Simulation summary

crystal  space group  method  principal EFG component Vzz at the O site [×10²¹ V/m²]  O quadrupolar asymmetry parameter ηQ  magnitude of CQ(O) [MHz]  highest O NQR frequency [MHz]
SrAlRuO6  P312  r²SCAN  7.29  0.78  4.51  1.24